First-principles data

At the r²SCAN level, NiIn with 5/12 substitution of Ni atoms by Pd and 6/12 substitution of In atoms by Ga (remark: it fails the test of stability) shows a volume change on formation from the elements of -4.81 %, a formation enthalpy of -0.403 eV/atom and a formation energy relative to competing phases of 0.075 eV/atom.
According to r²SCAN, AuAl with Cu substituted for 4 of the 12 Au atoms (remark: it fails the test of stability) has a volume change on formation from the elements of 1.38 %, a formation enthalpy of -0.3124 eV/atom and a formation energy relative to competing phases of 0.0735 eV/atom.